Calculated properties

r²SCAN run on Ba2NiZn3Ge4 (P-4m2, #115) finished: partial DOS of Ba 5d states at E_F per eV and Ba atom = 0.40, partial DOS of Ni 3d states at E_F per eV and Ni atom = 1.02, partial DOS of Zn 3d states at E_F per eV and Zn atom = 0.014, partial DOS of Ge 4s states at E_F per eV and Ge atom = 0.045, partial DOS of Ge 4p states at E_F per eV and Ge atom = 0.46
r²SCAN run on Ti2PtAl (Immm, #71) finished: mean imaginary dielectric constant ε₂ due to interband transitions at wavelengths of 800 to 2500 nm = 30
r²SCAN+rVV10 run on Zr2Te3 (C2/m, #12) finished: E_form = -1.03 eV/atom
r²SCAN run on BaPtGa (P6_3/mmc, #194) finished: intrinsic resistivity at 300 K = 42.4 μΩ-cm